Simulation summary

We ran PET-OMAD-S (machine-learned potential) on LaPtCuZn2 (space group P4/nmm) (remark: doubtful: it relaxed to a cell whose proportions differ from the given one's by over 8%) and found that its elastic constant C44 is 14.00 GPa, its max. Γ phonon freq. (computed cell) is 203.6 cm^-1, its polycrystalline Poisson's ratio ν (Hill average) is 0.437, its polycrystalline longitudinal sound velocity is 3.332 km/s, its transverse acoustic velocity vT in polycrystalline form is 1.117 km/s and its elastic Debye temperature θD is 143.5 K.
We ran SevenNet-l3i5 (machine-learned potential) on tetragonal Al2Rh3Mo (space group P4/mmm) and found that its elastic constant C44 is 102.5 GPa, its polycrystalline Poisson's ratio ν (Hill average) is 0.337, its polycrystalline longitudinal sound velocity is 5.837 km/s, its transverse acoustic velocity vT in polycrystalline form is 2.891 km/s and its elastic Debye temperature θD is 399.9 K.
We ran GGA-PBEsol on tetragonal In2AgAsS2 (space group I-4m2) and found that its elastic constant C44 is 22.74 GPa, its polycrystalline Poisson's ratio ν (Hill average) is 0.361, its polycrystalline longitudinal sound velocity is 4.023 km/s, its transverse acoustic velocity vT in polycrystalline form is 1.875 km/s and its elastic Debye temperature θD is 214.2 K.
We ran PET-OMat-S (machine-learned potential) on trigonal CuNi2Rh3 (space group P3m1) and found that its elastic constant C44 is 64.36 GPa, its polycrystalline Poisson's ratio ν (Hill average) is 0.318, its polycrystalline longitudinal sound velocity is 5.458 km/s, its transverse acoustic velocity vT in polycrystalline form is 2.821 km/s and its elastic Debye temperature θD is 401.3 K.
We ran SevenNet-0 (machine-learned potential) on tetragonal In2YLa5N2 (space group I4/mmm) and found that its elastic constant C44 is 20.23 GPa, its polycrystalline Poisson's ratio ν (Hill average) is 0.351, its polycrystalline longitudinal sound velocity is 3.941 km/s, its transverse acoustic velocity vT in polycrystalline form is 1.887 km/s and its elastic Debye temperature θD is 212.3 K.
We ran MACE-MPA-0 (machine-learned potential) on tetragonal Mo5ZrGe2 (space group P-4m2) and found that its elastic constant C44 is 72.17 GPa, its polycrystalline Poisson's ratio ν (Hill average) is 0.329, its polycrystalline longitudinal sound velocity is 6.221 km/s, its transverse acoustic velocity vT in polycrystalline form is 3.142 km/s and its elastic Debye temperature θD is 415.3 K.
We ran PET-OMAD-S (machine-learned potential) on LiGeP (space group R3m) and found that its elastic constant C44 is 21.79 GPa, its polycrystalline Poisson's ratio ν (Hill average) is 0.226, its polycrystalline longitudinal sound velocity is 4.979 km/s, its transverse acoustic velocity vT in polycrystalline form is 2.962 km/s and its elastic Debye temperature θD is 372.6 K.
We ran PET-OMat-S (machine-learned potential) on hexagonal GaTa4SiN2 (space group P-6m2) and found that its elastic constant C44 is 143.5 GPa, its polycrystalline Poisson's ratio ν (Hill average) is 0.343, its polycrystalline longitudinal sound velocity is 4.932 km/s, its transverse acoustic velocity vT in polycrystalline form is 2.411 km/s and its elastic Debye temperature θD is 337.3 K.